Formula & Symmetry & Method & Result \\
\hline
V$_{4}$LiO$_{10}$ & P1 & harmonic phonons (r²SCAN+U, with PBEsol+U's Born charges) & vibrational entropy at 298 K (r2SCAN+U) 284 J/(mol K); vibrational heat capacity C$_{v}$ at 298 K from r2SCAN+U harmonic phonons 268 J/(mol K); r2SCAN+U frequency of the lowest cell-doubling zone-boundary phonon (imaginary modes listed as negative) 30 cm⁻¹; ratio of upper to lower edge of the lowest phonon band gap (r2SCAN+U, 1 if no gap) 1.03; r2SCAN+U maximum zone-center phonon frequency without the nonanalytic correction 1047 cm⁻¹; largest imaginary phonon frequency (r2SCAN+U, reported as negative, 0 if none) 0 cm⁻¹ \\
Mg14CdMnO16 & P4/mmm & harmonic phonons (r²SCAN+U, with PBEsol+U's Born charges) & vibrational entropy at 298 K (r2SCAN+U) 490 J/(mol K); vibrational heat capacity C$_{v}$ at 298 K from r2SCAN+U harmonic phonons 608 J/(mol K); r2SCAN+U frequency of the lowest cell-doubling zone-boundary phonon (imaginary modes listed as negative) 94 cm⁻¹; ratio of upper to lower edge of the lowest phonon band gap (r2SCAN+U, 1 if no gap) 1.02; r2SCAN+U maximum zone-center phonon frequency without the nonanalytic correction 641 cm⁻¹; largest imaginary phonon frequency (r2SCAN+U, reported as negative, 0 if none) 0 cm⁻¹ \\
fresnoite-type V$_{3}$Rb$_{2}$O$_{8}$ & - & harmonic phonons (r²SCAN+U, with PBEsol+U's Born charges) & vibrational entropy at 298 K (r2SCAN+U) 326 J/(mol K); vibrational heat capacity C$_{v}$ at 298 K from r2SCAN+U harmonic phonons 244 J/(mol K); r2SCAN+U frequency of the lowest cell-doubling zone-boundary phonon (imaginary modes listed as negative) 24 cm⁻¹; ratio of upper to lower edge of the lowest phonon band gap (r2SCAN+U, 1 if no gap) 1.13; r2SCAN+U maximum zone-center phonon frequency without the nonanalytic correction 1012 cm⁻¹; largest imaginary phonon frequency (r2SCAN+U, reported as negative, 0 if none) 0 cm⁻¹ \\
Ca3Mn2Si3O12 & I41/a & harmonic phonons (r²SCAN+U, with PBEsol+U's Born charges) & vibrational entropy at 298 K (r2SCAN+U) 302 J/(mol K); vibrational heat capacity C$_{v}$ at 298 K from r2SCAN+U harmonic phonons 346 J/(mol K); r2SCAN+U frequency of the lowest cell-doubling zone-boundary phonon (imaginary modes listed as negative) 45 cm⁻¹; ratio of upper to lower edge of the lowest phonon band gap (r2SCAN+U, 1 if no gap) 1.21; r2SCAN+U maximum zone-center phonon frequency without the nonanalytic correction 995 cm⁻¹; largest imaginary phonon frequency (r2SCAN+U, reported as negative, 0 if none) 0 cm⁻¹ \\
Ni$_{4}$CuO$_{5}$ & C2/m & harmonic phonons (r²SCAN+U, with PBEsol+U's Born charges) & vibrational entropy at 298 K (r2SCAN+U) 190 J/(mol K); vibrational heat capacity C$_{v}$ at 298 K from r2SCAN+U harmonic phonons 201 J/(mol K); r2SCAN+U frequency of the lowest cell-doubling zone-boundary phonon (imaginary modes listed as negative) 33 cm⁻¹; ratio of upper to lower edge of the lowest phonon band gap (r2SCAN+U, 1 if no gap) 1; r2SCAN+U maximum zone-center phonon frequency without the nonanalytic correction 571 cm⁻¹; largest imaginary phonon frequency (r2SCAN+U, reported as negative, 0 if none) 0 cm⁻¹ \\
UCaLi$_{2}$F$_{8}$ & I-4 & harmonic phonons (r²SCAN+U, with PBEsol+U's Born charges) & vibrational entropy at 298 K (r2SCAN+U) 282 J/(mol K); vibrational heat capacity C$_{v}$ at 298 K from r2SCAN+U harmonic phonons 254 J/(mol K); r2SCAN+U frequency of the lowest cell-doubling zone-boundary phonon (imaginary modes listed as negative) 50 cm⁻¹; ratio of upper to lower edge of the lowest phonon band gap (r2SCAN+U, 1 if no gap) 1.05; r2SCAN+U maximum zone-center phonon frequency without the nonanalytic correction 490 cm⁻¹; lowest optical phonon frequency at Γ from r2SCAN+U (negative if imaginary) 117 cm⁻¹ \\